DFT results

## NaNbS2 (P-6m2)
DFT-PBEsol results
cell volume (Z = 1): 70.30 Å³

## CuInSiS4 (I-4)
DFT-r2SCAN results
cell volume: 305.1 Å³
number of formula units Z: 2

## Pb2MgSnS4 (Pmm2)
DFT-PBEsol results
cell volume (Z = 1): 186.1 Å³
volume per atom: 23.27 Å³

## HgMg3S2Te2 (R3m)
vdW-DF3-opt2 results
cell volume (hexagonal axes): 682.2 Å³
number of formula units Z: 3